Simulation summary

According to PBE, Cs2PbSnBr6 [P4/mmm, tetragonal] has a cell volume of 420.5 Å³ and a number of formula units Z of 1.

At the rVV10 level, TaMoSTe3 [P3m1] shows a volume of the unit cell (6 atoms) of 151.5 Å³.

According to r²SCAN, Sr2Bi2O5 [P2_1/m, monoclinic] has a unit cell volume (18 atoms) of 341.3 Å³.

At the optB88-vdW level, HfS3 (hafnium trisulphide) [P2_1/m, monoclinic] shows a cell volume (Z = 2) of 165.0 Å³.